Computed values

1. 4H hexagonal perovskite barium rhodate: r2SCAN meta-GGA density 6.94 g/cm³, energy above competing phases 10 meV/atom, cohesive energy 5.05 eV/atom, states at Fermi level 0.49 per eV per atom
2. tetragonal ScMgS2 in I41/amd, no spin: r2SCAN meta-GGA density 3.13 g/cm³, cohesive energy 4.72 eV/atom, states at Fermi level 0.42 per eV per atom